First-principles data

When ScTaCoSi$_2$ in C2/m (at 2 gigapascals) is calculated with SevenNet-l3i5 (machine-learned potential), the average volume per atom is 14.8 Å3/atom. When Zr$_2$AuGa$_3$ in Cm is calculated with r2SCAN, the formation energy from the elements is -0.65 eV atom⁻¹. We ran r2SCAN+U on MgMn$_2$SnO$_6$ in R3 and found that its largest local moment is 4.05 μB, its spontaneous magnetization is 0.86 T and its energy of the lowest non-ferromagnetic order relative to the ferromagnetic state is 23 meV per magnetic atom. When V$_3$Mo$_2$ in I4/mmm is calculated with PET-OMAD-S (machine-learned potential), the lowest optical-branch frequency at the BZ center (negative for an imaginary mode) is 104.1 cm⁻¹. We ran HSE06 + SOC on the InAsSb (Sb fraction 0.0625)/GaAsSb (Sb fraction 0.9375) heterojunction (substrate: InAs(001)) and found that its conduction band discontinuity ΔE$_c$ (positive if higher in the second layer) is 0.801 eV, its valence band discontinuity ΔE$_v$ (positive if higher in the first layer) is -0.465 eV, its theoretical band gap of the first layer is 0.212 eV and its theoretical band gap of the second layer is 0.548 eV. When β-La$_2$WO$_6$ in P2$_1$2$_1$2$_1$ is calculated with r2SCAN, the largest longitudinal component of the piezoelectric stress tensor in any direction is 0.21 C m⁻², the maximum longitudinal piezoelectric strain constant is 2.2 pC/N, the maximum shear piezoelectric coefficient d is 10.6 pC/N, the absolute value of the hydrostatic piezoelectric charge coefficient is 0.0 pC/N, the largest longitudinal open-circuit electric field per unit uniaxial stress is 7.0 mV m/N and the highest electromechanical coupling constant K² (thickness mode) is 0.1 %. We ran HSE06 + SOC on free holes in BaCdSbF in P4/nmm and found that its Seebeck coefficient (1e+18 cm⁻³ doping, 300 K) is 453 μV/K, its Seebeck coefficient (1e+19 cm⁻³ doping, 300 K) is 256 μV/K, its Seebeck coefficient (1e+20 cm⁻³ doping, 300 K) is 80 μV/K and its Seebeck coefficient (1e+21 cm⁻³ doping, 300 K) is 35 μV/K. We ran Meep, on r2SCAN+U on Ir2MoO6 in P42/mnm and found that its extinction ratio of the wire grid at 365 nm is 13.1 dB and its wire-grid transmittance T at λ = 365 nm is 75 %. We ran r2SCAN+rVV10 on Sn$_5$BiSb$_4$ in I4/mmm and found that its daylight transmission at 10 nm thickness is 14 %, its width of the hyperbolic frequency range is 0.00 eV and its absorptive part ε$_2$ of the interband dielectric function averaged from 800 to 2500 nm is 53. We ran r2SCAN+rVV10 on C14H18N4O12Zn in P-1 and found that its elastic stiffness constant C$_{11}$ is 38.5 GPa, its elastic stiffness constant C$_{12}$ is 20.7 GPa, its elastic stiffness constant C$_{13}$ is 16.7 GPa, its elastic stiffness constant C$_{22}$ is 37.1 GPa, its elastic stiffness constant C$_{23}$ is 12.9 GPa and its elastic stiffness constant C$_{33}$ is 23.2 GPa. We ran r2SCAN+rVV10 on K$_3$CeY$_2$Se$_6$ in C2/m and found that its average volume per atom is 29.4 Å3/atom. When ZnRh5B2 in Immm is calculated with r2SCAN, the average volume per atom is 12.1 Å3/atom.